First-principles data

* K5NI2 [P4/mmm]: revPBE cell volume 325.9 Å³, number of atoms in the cell 8
* NbVO5 [Pmn21]: SevenNet-l3i5 (machine-learned potential) cell volume (Z = 2) 193.4 Å³